Simulation summary

DFT-HSE06 run on monoclinic ZrGe2O6(11-1) surface (C2/c), terminated by O over Ge, from the bulk band edges finished: E_vac − E_CBM = 3.39 eV
DFT-HSE06 run on C8H2Mn2O6 (R-3), (11-20) surface, ending in Mn over O, from the bulk band edges finished: E_vac − E_CBM = 2.76 eV
DFT-HSE06 run on hexagonal NbBaO3(10-11) surface (P6_3/mmc), terminated by BaO over Nb, from the bulk band edges finished: E_vac − E_CBM = 1.94 eV
DFT-r2SCAN run on Tb2CuGe4O12 (P-1), (110) surface, ending in O over GeO, O and O, from the bulk band edges (remark: 4f levels left out) finished: E_vac − E_CBM = 4.87 eV
DFT-HSE06 run on triclinic BaSbSe2F(012) surface (P-1), terminated by SbSe (out of SbSe2) over Se (out of SbSe2) and Ba, from the bulk band edges finished: E_vac − E_CBM = 3.64 eV
DFT-HSE06 run on wurtz-stannite CdLi2SiS4(120) surface, terminated by Li over S, Cd, half a plane of S and S, from the bulk band edges finished: E_vac − E_CBM = 2.72 eV
DFT-r2SCAN run on triclinic CuGd3O6(1-10) surface (P-1), terminated by O over O and O, from the bulk band edges finished: E_vac − E_CBM = 5.04 eV
r2SCAN+rVV10 run on tetragonal Sn2CdMgP4(001) surface (I-4), terminated by half a plane of CdSn over 2 P, from the bulk band edges finished: E_vac − E_CBM = 3.34 eV